DFT results

- η-AuSn4 [Ccce]: DFT-r2SCAN mass per unit volume 8.76 g/cm^3, E_hull (compound itself excluded from the hull) 85 meV per atom, energy of cohesion 3.27 eV per atom, N(E_F) 0.43 per eV per atom [measured: AuSn4 (η, PtSn4 type, Aea2): density 9.2 g/cm³]
- Ni9Al17O34 [No. 12]: r2SCAN+U mass per unit volume 4.30 g/cm^3, E_hull (compound itself excluded from the hull) 121 meV per atom
- SrPd2Si [No. 63]: DFT-r2SCAN (remark: elastically unstable) mass per unit volume 6.59 g/cm^3
- In5AlSb3As3 [No. 156]: DFT-r2SCAN mass per unit volume 5.352 g/cm^3, average nearest-neighbor distance 2.670 Å, lattice parameter along the a axis 4.428 Å, cell length c 21.76 Å, average distance from the Sb site to its 4 nearest neighbors 2.785 Å
- In2PbSn2 [No. 63]: DFT-r2SCAN mass per unit volume 7.90 g/cm^3, energy of cohesion 2.75 eV per atom, N(E_F) 0.47 per eV per atom
- CoTe5 [No. 65]: DFT-PBEsol mass per unit volume 7.057 g/cm^3, average nearest-neighbor distance 2.759 Å, lattice parameter along the a axis 3.878 Å, cell parameter along the b axis 14.40 Å, cell length c 5.874 Å, average distance from the Co site to its 6 nearest neighbors 2.662 Å
- diindium tritelluride [No. 169]: r2SCAN+rVV10 mass per unit volume 5.66 g/cm^3, E_hull (compound itself excluded from the hull) 25 meV per atom, energy of cohesion 2.96 eV per atom [measured: In2Te3 (F-43m): cohesive energy 2.72 eV per atom (heats of formation); In2Te3 (sphalerite, F-43m): density 5.8 g/cm³ (high-temperature form)]
- a-Ga10Ge25Se65: r2SCAN+rVV10 (remark: a learned potential made the glass) dens. 4.31 g/cm^3
- Mo63B27Zr10 amorphous alloy: DFT-r2SCAN (remark: a learned potential made the glass) mass density ρ_m 8.600 g/cm^3, formation energy per atom (E_form) -0.015 eV per atom
- MgZr4InC2 [No. 187]: DFT-r2SCAN mass per unit volume 5.83 g/cm^3
- sodium orthoantimonate [No. 13]: DFT-r2SCAN mass per unit volume 4.36 g/cm^3, E_hull (compound itself excluded from the hull) -95 meV per atom, energy of cohesion 3.97 eV per atom
- ZrTiGe2N5 [No. 156]: DFT-r2SCAN mass per unit volume 5.58 g/cm^3, E_hull (compound itself excluded from the hull) 101 meV per atom, energy of cohesion 5.56 eV per atom, N(E_F) 0.10 per eV per atom